Simulation summary

When Cu2AgSbS4 (I-42m, #121) is calculated with r2SCAN, the solar absorptance at zero transmittance is 69 %, the visible light transmittance of a 10 nm film is 59 %, the energy width ΔE of the hyperbolic window is 0.00 eV and the absorptive part ε_2 of the interband dielectric function averaged from 800 to 2500 nm is 8.3.